{"formula": "Fe3Co2", "sg": "No. 139", "xc": "MACE-MPA-0 (machine-learned potential)", "cell volume V [Å³]": 117.2, "number of formula units Z": 2, "volume per atom [Å³]": 11.72}